DFT results

Calculations on LaRuGe in I4/mmm, #139 with DFT-r2SCAN yield a calculated band gap of 0.00 eV.
Calculations on CaV4CoInSi in C2/m with DFT-r2SCAN yield a calculated band gap of 0.00 eV.
Calculations on K2AlH4F in P4/mmm, #123 with DFT-HSE06 yield a calculated band gap of 3.09 eV.
With DFT-HSE06, we obtain for RaSiAs2 in I-42d, #122 a calculated band gap of 1.19 eV.
With HSE03, we obtain for W2CrSe4Te2 in P3m1, #156 a calculated band gap of 1.01 eV.
With TM, we obtain for FeIr3 in P4/mmm, #123 (under biaxial strain of +3.6% in the (110) plane) a calculated band gap of 0.00 eV.
Calculations on Ca6PtO8 in Fm-3m, #225 with DFT-r2SCAN yield a calculated band gap of 2.26 eV.
With MS-B86bl, we obtain for Ti2AlN in R-3m, #166 a calculated band gap of 0.00 eV. Measurements on Ti2AlN (MAX phase, P63/mmc) find a band gap of 0 eV (a metal, no gap).
With DFT-HSE06, we obtain for Cs5IBr4 in Immm a calculated band gap of 5.01 eV.
With HSE06+D3(BJ), we obtain for C5H5NTe3 in P-1, #2 a calculated band gap of 0.86 eV.
With HSE12s, we obtain for WReS2Te2 in Cm, #8 a calculated band gap of 0.00 eV.
Calculations on K3BaSrBi3S8 in R-3m, #166 with DD-RSH-CAM with spin-orbit coupling yield a calculated band gap of 2.24 eV.
With r2SCAN+rVV10, we obtain for C12H16Fe2N4O2S2 in Cc a calculated band gap of 2.83 eV.
Calculations on Mo2PtNi in Pmm2 with LAK yield a calculated band gap of 0.00 eV.
With DFT-HSE06, we obtain for TiCr6P4 in P-6m2, #187 a calculated band gap of 0.00 eV.
With DFT-HSE06, we obtain for TiNiSi in P4/nmm, #129 a calculated band gap of 0.00 eV.